Simulation summary

| Compound | Symmetry | Method | Remark | Result |
|---|---|---|---|---|
| Tl3Rh2NpSe6 | C2/m | r2SCAN meta-GGA | - | size of the spin moment per neptunium atom with spin-orbit interaction included 2.92 Bohr magnetons |
| Cu2AsO4 | I41/amd | r²SCAN+U | - | main component V_zz of the EFG tensor at Cu 2.52 ×10²¹ V/m²; EFG asymmetry parameter η at the Cu site 0.65; absolute value of the nuclear quadrupole coupling constant of copper 13.4 MHz; highest Cu NQR frequency 7.16 MHz; main component V_zz of the EFG tensor at As 0.81 ×10²¹ V/m²; EFG asymmetry parameter η at the As site 0.00 |
| C2H7GdO8S | P-1 | r²SCAN+rVV10 | without LO-TO splitting | highest Γ-point phonon frequency 3577 cm-1 |
| SrFeN3 | Cmcm | r2SCAN meta-GGA | - | average Bader charge of Sr 1.57 e; average Bader charge of Fe 1.26 e; average Bader charge of N -0.94 e |